Computed values

r2SCAN meta-GGA run on orthorhombic Mo3V2Ti3 (Immm, No. 71) finished: width of hyperbolic range = 0.00 eV, mean interband ε2 from 800 to 2500 nm = 54
r2SCAN meta-GGA run on tetragonal RhNb2Hf2 (I4/mmm, No. 139) finished: width of hyperbolic range = 0.00 eV, mean interband ε2 from 800 to 2500 nm = 50
r2SCAN meta-GGA run on monoclinic Zn3Pd2Y2 (C2/m, No. 12) finished: width of hyperbolic range = 0.00 eV, mean interband ε2 from 800 to 2500 nm = 43
r2SCAN meta-GGA run on monoclinic In2Mg8Sb (C2/m, No. 12) finished: width of hyperbolic range = 0.00 eV, mean interband ε2 from 800 to 2500 nm = 65
r2SCAN meta-GGA run on orthorhombic RuYSi2 (Pnma, No. 62) finished: width of hyperbolic range = 0.00 eV, mean interband ε2 from 800 to 2500 nm = 39
r2SCAN meta-GGA run on orthorhombic Au6CuCa3Ge4 (Imm2, No. 44) finished: width of hyperbolic range = 0.00 eV, mean interband ε2 from 800 to 2500 nm = 32
r2SCAN meta-GGA run on Fe3Co5 (Cmmm) finished: width of hyperbolic range = 0.00 eV, mean interband ε2 from 800 to 2500 nm = 14
r²SCAN+rVV10 run on tetragonal AgGeTeSe (P4mm, No. 99) finished: width of hyperbolic range = 1.33 eV, mean interband ε2 from 800 to 2500 nm = 14